DFT results

Formula & Symmetry & Method & Result \\
\hline
Eu1 O6 Re1 Sr2 & C2/m & r2SCAN meta-GGA & sizes of spin moments (with spin-orbit coupling, Eu) 6.24 μB; sizes of spin moments (with spin-orbit coupling, Re) 0.70 μB; net spin moment (with spin-orbit coupling) 7.92 μB per formula unit \\
ZrHf2W & P4/mmm & HISS & density of states within about 0.2 eV of the Fermi level 1.129 states/eV per atom; mean Fermi velocity 4.032 10⁵ m/s \\
Al1 Ge1 W1 & F222 & r2SCAN meta-GGA & absorption of a small sphere in water (400 to 700 nm) 9.3 μm²/μm³; absorption of a small sphere in water (700 to 1350 nm) 2.4 μm²/μm³ \\
Co1 Cr1 Fe1 Ni1 & Pm & r2SCAN meta-GGA & plasma frequency 3.32 eV; rms Fermi velocity 2.56 ×10⁵ m/s; resistivity times mean free path 14.7 ×10⁻¹⁶ Ω m²; lowest plasma frequency 3.06 eV; highest plasma frequency 3.71 eV; resistivity times mean free path along best axis 11.9 ×10⁻¹⁶ Ω m² \\
Hf1 Rh1 Ti2 & P4/mmm & r2SCAN meta-GGA & volume 17.0 Å³/atom \\
magnesium scandium selenide (MgSc2Se4) & I-42d & r2SCAN meta-GGA & formation energy -1.76 eV/atom \\
Nb8Fe2PdSb4 & I-42m & r2SCAN meta-GGA & nearest neighbours (Fe–Fe) 2.48 Å; nearest neighbours (Nb–Fe) 2.63 Å; nearest neighbours (Pd–Sb) 2.63 Å \\
Ba6Co2ON6 & R-3 & r²SCAN + SOC & spin magnetisation 0.22 T \\